| Crystal | Symmetry | System | Theory | Remark | Result | lab value |
|---|---|---|---|---|---|---|
| SrCo2Ga2B | P4/mmm, no. 123 | - | DFT (r2SCAN) | - | Vzz at the Sr nucleus -4.84 ×10²¹ V/m²; EFG asymmetry parameter η at the Sr site 0.00; unsigned quadrupole coupling constant (QCC) of Sr 35.7 MHz; highest-frequency Sr NQR line 5.96 MHz; Vzz at the Co nucleus 3.66 ×10²¹ V/m²; EFG asymmetry parameter η at the Co site 0.58 | - |
| Ag2Ta2O7 | Fd-3m, no. 227 | - | DFT (r2SCAN) | - | Vzz at the Ag nucleus 9.83 ×10²¹ V/m²; EFG asymmetry parameter η at the Ag site 0.00; Vzz at the Ta nucleus 6.79 ×10²¹ V/m²; EFG asymmetry parameter η at the Ta site 0.00; unsigned quadrupole coupling constant (QCC) of Ta 520 MHz; highest-frequency Ta NQR line 111 MHz | - |
| SnGe4Si7 | P3m1, no. 156 | - | GFN1-xTB (tight binding) | - | lowest zone-center optical phonon frequency (negative if imaginary) 31.09 1/cm | - |
| rhombohedral perovskite LaGaO3 | - | V_{Ga} defect | r2SCAN with HSE06 band edges | further charges may be stable | zero-phonon line for electron capture in charge state -2 4.03 eV; structural relaxation energy after a defect of charge -2 captures an electron 1.06 eV; average vibrational quantum for electron capture by a centre of charge -2 47 meV; lower bound on the Huang–Rhys factor S for electron capture in charge state -2 22.6; classical electron capture barrier for charge state -2 2.08 eV; photoluminescence peak energy for radiative recombination of a conduction-band electron with the defect in charge state -2 2.97 eV | - |
| IrGa deposited on c-BN(110) | - | - | r2SCAN with HSE06 band edges | this method failed its lab check | φBn 2.53 eV; φBp 3.25 eV | - |
| Bi2SeS2 | R-3m | - | r2SCAN and r2SCAN+rVV10 | - | wavenumber of the highest-lying longitudinal polar phonon 255 1/cm | - |
| zinc-blende BN | - | interstitial Hf diffusion, +4 charge state | DFT (r2SCAN) | this method missed its lab check | ΔEm for three-dimensional migration 4.16 eV | - |
| KLi3GeO4 | P-1, no. 2 | - | DFT (r2SCAN) | - | second-order elastic constant C44 39.5 GPa; second-order elastic constant C55 43.3 GPa; second-order elastic constant C66 47.4 GPa; second-order elastic constant C14 2.3 GPa; second-order elastic constant C15 8.9 GPa; second-order elastic constant C16 6.8 GPa | - |
| KAl3(SO4)2(OH)6 | R-3m, no. 166 | - | revPBE | - | heat of formation -1.67 eV per atom | formation enthalpy = -5170 kJ/mol, or -2.0608 eV/atom (alunite, 298 K) |
| monoclinic HfO2 | P21/c | Ba on Hf's site next to S on O's site | hybrid DFT (HSE06) | - | Eb (positive = bound) for EF = Ev + Eg/2 0.66 eV; Eb (positive = bound) for n-type limit, EF = Ec 0.54 eV | - |
| Rb2TiO3 | Cmce, no. 64 | - | DFT (r2SCAN) | - | mean net atomic charge of Rb from Bader analysis 0.85 e; mean net atomic charge of Ti from Bader analysis 2.17 e; mean net atomic charge of O from Bader analysis -1.29 e | - |
| Hf2Ta2C3 | R-3m, no. 166 | - | DFT (r2SCAN) | - | net magnetic moment μ 0.00 μ_B/atom | - |
| CuRhAl2 | P4/mmm, no. 123 | - | HISS | - | density of states within about 0.4 eV of the Fermi energy 0.272 states/eV per atom; frequency of the highest optical mode at Γ in the computed cell 332.8 1/cm | - |
| Ag4HfTe4 | I-42m, no. 121 | electron carriers | r2SCAN + spin-orbit coupling | - | absolute Seebeck coefficient S(T = 300 K) at doping level N = 1e+18 cm⁻³ -598 μV K⁻¹; absolute Seebeck coefficient S(T = 300 K) at doping level N = 1e+19 cm⁻³ -400 μV K⁻¹; absolute Seebeck coefficient S(T = 300 K) at doping level N = 1e+20 cm⁻³ -211 μV K⁻¹; absolute Seebeck coefficient S(T = 300 K) at doping level N = 1e+21 cm⁻³ -51 μV K⁻¹ | - |
| La9Ga4 | I4/m, no. 87 | - | DFT (r2SCAN) | metallic, and in good metals electrons carry most of the heat | bulk/shear modulus ratio 2.60; longitudinal elastic wave velocity (vl) 3.09 km s⁻¹; vt 1.56 km s⁻¹; average elastic wave velocity vm 1.75 km s⁻¹; T_Debye 166 K; glass limit of κ_lat 0.35 W/(m K) | - |
| Cu6Zn | R-3 | - | SevenNet-0 (machine-learned potential) | without LO-TO splitting | highest phonon wavenumber at q = 0 (without LO–TO splitting) 204 1/cm | - |